HSE06 + SOC gives MoSeS (molybdenum sulfide selenide) in P-6m2 a thermoelectric power of the undoped crystal at 600 K with density-of-states scattering of -368 μV K⁻¹ and a thermoelectric power of the undoped crystal at 900 K with density-of-states scattering of -298 μV K⁻¹.
r2SCAN+rVV10 gives ordered PbSe0.25S0.75 in R-3m an electron effective mass mn* (density of states) of 0.43 mₑ, an effective density of states in the conduction band at 300 K of 7e+18 per cm³, a gap to the next-higher conduction band of 1.31 eV, a hole effective mass of 0.16 mₑ, a hole density-of-states effective mass of 0.31 mₑ and an effective density of states for holes at T = 300 K of 4.4e+18 per cm³.
DFT (r2SCAN) gives BaSrPtAg in Amm2 a wavelength at the reflectance minimum of 540 nm and a reflectivity at the bottom of the spectral dip of 39 %.
r2SCAN with HSE06 band edges gives vanadium incorporated on the Zn sublattice in Zn3BeSe4 in I-42m (site 4d at 0 0.5 0.25) a zero-phonon line energy E_ZPL for capture of a hole by the defect with charge 0 of 1.49 eV, a relaxation energy for hole capture in charge state 0 of 0.39 eV, an avg. phonon energy (h⁺ capture at q = 0) of 28 meV, a lower bound on the Huang–Rhys factor S for hole capture in charge state 0 of 13.9, a classical nonradiative hole-trapping barrier (defect charge 0 before capture) of 0.76 eV and a luminescence peak if a centre of charge 0 captures a hole radiatively of 1.10 eV.
r2SCAN+rVV10 predicts that La2AsBr2 in P-3m1 has a real relative permittivity (n² − k²) at 633 nm of 3.3 and an imaginary part of the relative permittivity at 633 nm of 1.8.
PBEsol+U, of the electrons alone, at long wavelengths predicts that MnV5O12 in C2/m has an optical anisotropy Δn of 1.846 and a refractive index of 3.692.
DFT (r2SCAN) gives CaAu2Zn3 in P6/mmm a stiffness matrix element C11 of 126 GPa, a stiffness matrix element C12 of 56.7 GPa, a stiffness matrix element C13 of 71.4 GPa, a stiffness matrix element C33 of 187 GPa and a stiffness matrix element C44 of 33.7 GPa.
DFT (r2SCAN) predicts that SmZn2Ga2 in I4/mmm has a formation energy of -0.6 eV atom⁻¹.